First-principles data

| formula | symmetry | functional | result |
|---|---|---|---|
| Ba<sub>2</sub>Zn<sub>2</sub>As<sub>2</sub>O | P-4m2 | r²SCAN+rVV10 | unit cell volume 162.3 Å³; number of formula units Z 1; volume per atom 23.19 Å³ |
| ordered Mg<sub>0.5</sub>Cd<sub>0.5</sub>O | P4/mmm | rev-vdW-DF2 | unit cell volume (4 atoms) 49.28 Å³; volume per atom 12.32 Å³ |
| CoPt<sub>2</sub>Pd | P4/mmm | EAM (force field) | unit cell volume 55.23 Å³; number of formula units Z 1; volume per atom 13.81 Å³ |
| Al<sub>2</sub>Te<sub>3</sub> | Imm2 | HSE | unit cell volume 325.3 Å³; number of formula units Z 2 |
| ScYPtGa | Amm2 | PET-OMAD-S (machine-learned potential) | unit cell volume (8 atoms) 163.7 Å³; volume per atom 20.46 Å³ |
| ZnGePAs | Cc | HSE | unit cell volume 341.4 Å³; number of atoms in the cell 16 |
| WCrO<sub>6</sub> | P4/n | rev-vdW-DF2 | unit cell volume (16 atoms) 205.9 Å³; volume per atom 12.87 Å³ |
| Mg2Si3 | Pnnm | optB88-vdW | unit cell volume (Z = 2) 195.5 Å³ |
| In<sub>2</sub>AlN<sub>3</sub> | I-4m2 | GGA-PBE | unit cell volume (Z = 2) 168.6 Å³ |
| LuZnSn | F-43m | PET-OMAD-S (machine-learned potential) | unit cell volume 269.4 Å³; number of atoms in the cell 12 |
| BaYCuTeSe<sub>2</sub> | Cmcm | HSE | unit cell volume (Z = 4) 689.5 Å³ |
| MoN | P63/mmc | PET-OMAD-S (machine-learned potential) | unit cell volume 78.51 Å³; number of formula units Z 4 |
| Rh<sub>3</sub>Zn<sub>2</sub>Sb | P-3m1 | r²SCAN | unit cell volume 87.06 Å³; number of formula units Z 1 |
| ThS | Fm-3m | HSE06+D3 | unit cell volume (8 atoms) 177.2 Å³ |
| Pd4Bi4TeSe3 | R3 | r²SCAN | unit cell volume (hexagonal axes, 36 atoms) 847.9 Å³ |
| Sr<sub>2</sub>ScNbO<sub>6</sub> | P4/mmm | r²SCAN | unit cell volume (10 atoms) 133.7 Å³ |